LaMg3Ru (Pnma, no. 62) was studied in r²SCAN, where its volume of the conventional unit cell (Z = 4) equals 465.2 Å³ and its volume per atom equals 23.26 Å³.

Sc3AsSe3Te3 (R3m, no. 160) was studied in LDA, where its volume of the conventional unit cell (hexagonal axes, Z = 3) equals 748.7 Å³.

Ca2ScNbO6 (P21/c, no. 14) was studied in r²SCAN, where its volume of the conventional unit cell (20 atoms) equals 243.6 Å³.

Within r2SCAN+rVV10, scheelite-type PbWO4 (I41/a) is found to have a volume of the conventional unit cell of 354.7 Å³ and a number of formula units Z of 4.